Calculations on yttrium fluoride (YF3) in P63/m with r²SCAN + spin-orbit coupling yield a valence spin splitting of 0.00 meV, a valence spin splitting coefficient α of 0.00 eV Å, a conduction spin splitting of 0.00 meV and a conduction spin splitting coefficient α of 0.00 eV Å.

Calculations on potassium scandium fluoride (KSc2F7) in Cmmm with r²SCAN + spin-orbit coupling yield a valence spin splitting of 0.00 meV, a valence spin splitting coefficient α of 0.00 eV Å, a conduction spin splitting of 0.00 meV and a conduction spin splitting coefficient α of 0.00 eV Å.

Calculations on LuKGeS3 in P21/m with r²SCAN + spin-orbit coupling yield a valence spin splitting of 0.00 meV, a valence spin splitting coefficient α of 0.00 eV Å, a conduction spin splitting of 0.00 meV and a conduction spin splitting coefficient α of 0.00 eV Å.

Calculations on SbOF3 in P212121 with r²SCAN + spin-orbit coupling yield a valence spin splitting of 1 meV and a conduction spin splitting of 0.00 meV.

Calculations on CsSb2F11 in P21/c with r²SCAN + spin-orbit coupling yield a valence spin splitting of 0.00 meV, a valence spin splitting coefficient α of 0.00 eV Å, a conduction spin splitting of 0.00 meV and a conduction spin splitting coefficient α of 0.00 eV Å.

With r²SCAN + spin-orbit coupling, we obtain for BaB4O6F2 in Cc a valence spin splitting of 0.00 meV and a conduction spin splitting of 0.00 meV.

With r²SCAN + spin-orbit coupling, we obtain for calcium lanthanum aluminum oxide (CaLaAl3O7) in P21 a valence spin splitting of 9 meV and a conduction spin splitting of 0.00 meV.

With r²SCAN + spin-orbit coupling, we obtain for C6H14Cl4N2Pd in P-1 a valence spin splitting of 0.00 meV, a valence spin splitting coefficient α of 0.00 eV Å, a conduction spin splitting of 0.00 meV and a conduction spin splitting coefficient α of 0.00 eV Å.

With r²SCAN + spin-orbit coupling, we obtain for YBiOSe2 in P4/nmm a valence spin splitting of 0.00 meV, a valence spin splitting coefficient α of 0.00 eV Å, a conduction spin splitting of 0.00 meV and a conduction spin splitting coefficient α of 0.00 eV Å.

With r²SCAN + spin-orbit coupling, we obtain for sodium beryllium tin arsenide (Na2BeSnAs2) in P3m1 a valence spin splitting of 0.00 meV, a conduction spin splitting of 0.00 meV and a conduction spin splitting coefficient α of 0.08 eV Å.

Calculations on C8H7KO2S in P21/c with r²SCAN + spin-orbit coupling yield a valence spin splitting of 0.00 meV, a valence spin splitting coefficient α of 0.00 eV Å, a conduction spin splitting of 0.00 meV and a conduction spin splitting coefficient α of 0.00 eV Å.

Calculations on Na4Y3BiS8 in R-3m with r²SCAN + spin-orbit coupling yield a valence spin splitting of 0.00 meV, a valence spin splitting coefficient α of 0.00 eV Å, a conduction spin splitting of 0.00 meV and a conduction spin splitting coefficient α of 0.00 eV Å.